When the (110) surface of PtCu (space group Pmc21, orthorhombic) (11.4 Å thick) is calculated with r2SCAN+SOC (remark: doubtful: it includes the strain energy of another functional's geometry), the surface energy is 2.0 J/m^2.
We ran optB86b-vdW on C4H5BrAtN3 (space group P-1, triclinic) and found that its calculated min. direct gap is 1.741 eV.
We ran r2SCAN meta-GGA on K2Na(NH2)3 (space group P42/m, tetragonal) and found that its root-mean-square displacement of K along one axis at 298 K is 0.167 Å, its root-mean-square displacement of Na along one axis at 298 K is 0.152 Å, its root-mean-square displacement of N along one axis at 298 K is 0.166 Å and its root-mean-square displacement of H along one axis at 298 K is 0.249 Å.
We ran SG4 on the (110) surface of NiAlGe (space group F-43m) (7.9 Å film) and found that its calculated band-gap energy is 0.0 eV.
We ran r2SCAN+rVV10 with HSE06 band edges on S vacancy in AsS2 (space group P21) (site 2a at 0.4 0.82 0.25, in the growth that favours it most) (remark: further charges may be stable; From another starting structure this defect rearranged the whole cell, so a lower form exists, its energies are upper limits, and its levels may be wrong) and found that its defect formation energy of the 0 charge state for EF at the valence band edge is 0.20 eV and its defect formation energy of the -2 charge state for EF at the valence band edge is 4.27 eV.
We ran DFT (PBEsol) on half-Heusler MgPdSb and found that its D(E) averaged from about 0.2 eV below to about 0.2 eV above EF is 0.409 states/eV per atom, its ⟨vF⟩ is 8.201 10⁵ m/s, its free-carrier plasma energy averaged over all directions is 6.207 eV and its ρ0λ averaged over transport directions is 11.31 10⁻¹⁶ Ω m².
In experiments on VN (Fm-3m), the formation enthalpy is -217.2 kJ/mol (298 K). When WC-type vanadium mononitride is calculated with r2SCAN meta-GGA, the ΔHf is -1.4 eV atom⁻¹.
When MgAu2In (space group Pmmn, orthorhombic) is calculated with r2SCAN meta-GGA, the ε1 at 633 nm is -26 and the ε2 at 633 nm is 25.